Computed values

GdIn₃ (space group Pm3̄m); PBEsol; cell volume (Z = 1): 96.24 Å³
Rb₂N₂O₃Se₂S (space group Pm); MACE-MPA-0+D3(BJ) (machine-learned potential); cell volume (Z = 1): 237.6 Å³; volume per atom: 23.76 Å³
IrCu4Al5 (space group P4/mmm); r2SCAN; cell volume: 130.8 Å³; number of formula units Z: 1
Li (elemental lithium) (space group Fm3̄m); PET-OMat-S (machine-learned potential); cell volume (4 atoms): 80.34 Å³